rhombohedral Ge9C (space group R3m) by r²SCAN (remark: without LO-TO splitting) -> top zone-centre optical mode 636 cm-1